First-principles data

1. Li1 Na1 S2 (P3m1): PET-OMat-S (machine-learned potential) unit-cell volume 157.7 Å³, number of formula units Z 2
2. Mn6SiGeC2 (I-42m): DFT (PBEsol) (remark: doubtful) unit-cell volume 207.8 Å³, number of formula units Z 2
3. Ba6 F11 Sb3 Te2 (P3m1): HSE06+D3 unit-cell volume (22 atoms) 496.1 Å³
4. Ba12 O28 Ru3 V1 (P1): DFT (r2SCAN) unit-cell volume (Z = 1) 715.0 Å³, volume per atom 16.25 Å³
5. Ba6ScPbO2 (I4/mmm): DFT (r2SCAN) unit-cell volume (Z = 2) 674.2 Å³, volume per atom 33.71 Å³
6. Ba1 O6 Pb1 Zr2 (P4/mmm): DFT (PBEsol) unit-cell volume (Z = 1) 144.7 Å³
7. PtAu2 (C2/m): vdW-DF3-opt1 unit-cell volume (Z = 4) 198.4 Å³, volume per atom 16.53 Å³
8. CdZn3Te4 (Pm): PET-OMat-S (machine-learned potential) unit-cell volume 249.3 Å³, number of formula units Z 1
9. PdPtAgZn (P4mm): DFT (r2SCAN) unit-cell volume (Z = 1) 60.24 Å³
10. Ca1 Rh1 Si1 (P21/c): DFT (r2SCAN) unit-cell volume 229.4 Å³, number of atoms in the cell 12
11. Cs2 H5 K1 O8 Si2 (Cm): DFT (r2SCAN) unit-cell volume (36 atoms) 538.2 Å³
12. Ag1 Mo1 Nb1 O6 (P21): DFT (r2SCAN) unit-cell volume 230.2 Å³, number of atoms in the cell 18, volume per atom 12.79 Å³